r²SCAN run on Ca2IrPt3Si4 (calcium iridium platinum silicide) (space group P-4m2) finished: computed band-gap energy = 0.0 eV
SCAN run on Zr-Ru-Rh compound Zr4RuRh (space group P4/mmm) finished: computed band-gap energy = 0.0 eV
WC run on orthorhombic ZnGeN2 (space group Pna21) finished: computed band-gap energy = 1.9 eV [experiment: band gap 3.4 eV (vapor-liquid-solid grown, photoluminescence)]
evGW0@r²SCAN run on C2CaCdO6 (space group R-3) finished: computed band-gap energy = 6.6 eV
HSE run on RaFeO2Br (space group Cmcm) finished: computed band-gap energy = 1.7 eV
HSE run on AlS (aluminum sulfide) (space group C2/m) finished: computed band-gap energy = 2.6 eV
DFT-LDA run on C2NbSi (space group P3m1) finished: computed band-gap energy = 0.0 eV
r²SCAN run on AlN3O3Si3 (space group Amm2) finished: computed band-gap energy = 5.3 eV